Computed values

rev-vdW-DF2 predicts that ScB2N3 in #42 has a cell volume V of 236.5 Å³, a number of formula units Z of 4 and a volume per atom of 9.856 Å³.

r2SCAN+rVV10 gives stannous sulfate (SnSO4) in #11 a volume of the conventional unit cell (12 atoms) of 174.2 Å³ and a volume per atom of 14.52 Å³.

HSE06+D3 predicts that boron monosulfide (BS) in #160 has a volume of the unit cell (hexagonal axes) of 157.9 Å³ and a number of formula units Z of 6.

PET-MAD-S 1.6 (machine-learned potential) gives lead(IV) sulfide (PbS2) in #140 a conventional cell volume (Z = 4) of 287.7 Å³.